Fe<sub>5</sub>Cu<sub>3</sub> (I4/mmm, #139) by PBE → cell volume V 189.9 Å³, number of formula units Z 2
As4SO7 (P-1) by r2SCAN+D3(BJ) → cell volume V 392.0 Å³, number of formula units Z 2, volume per atom 16.33 Å³
NdFeSi (P4/nmm) by r2SCAN → cell volume V (Z = 2) 118.0 Å³
K<sub>2</sub>Nb<sub>3</sub>VO<sub>11</sub> (P1, #1) by r2SCAN → cell volume V (17 atoms) 207.6 Å³, volume per atom 12.21 Å³
InGaSe<sub>2</sub> (P3m1, #156) by LDA → cell volume V 417.1 Å³, number of formula units Z 4
CaLa<sub>4</sub>CdSe<sub>8</sub> (I-4, #82) by PET-OMat-S (machine-learned potential) → cell volume V (Z = 2) 746.2 Å³
BaSrTi<sub>2</sub>O<sub>6</sub> (Amm2, #38) by MACE-MPA-0 (machine-learned potential) → cell volume V 257.7 Å³, number of atoms in the cell 20
Ba<sub>2</sub>C<sub>2</sub>Te (C2/m, #12) by r2SCAN → cell volume V (10 atoms) 314.3 Å³
Na<sub>5</sub>SbO<sub>5</sub> (C2/c, #15) by r2SCAN → cell volume V (44 atoms) 611.2 Å³
La2NiZrO6 (R-3) by HSE06 (remark: not the ground state) → cell volume V (hexagonal axes, 30 atoms) 390.5 Å³, volume per atom 13.02 Å³
BaPbTi<sub>2</sub>O<sub>6</sub> (P4mm, #99) by PBE → cell volume V (10 atoms) 142.8 Å³
NiCuSi2 (P-42m) by r2SCAN → cell volume V 804.5 Å³, number of atoms in the cell 64
HfZrTi2O8 (I-4) by r2SCAN → cell volume V 255.7 Å³, number of formula units Z 2
Ti<sub>5</sub>Co<sub>4</sub>Al (P4/mmm, #123) by LDA (remark: doubtful: it relaxed to a cell whose proportions differ from the given one's by over 8%) → cell volume V (10 atoms) 128.7 Å³
Sn<sub>2</sub>O (P-1, #2) by r2SCAN+rVV10 → cell volume V 1708 Å³, number of atoms in the cell 72
InAlN2 (Pna21) by r2SCAN → cell volume V 203.5 Å³, number of formula units Z 4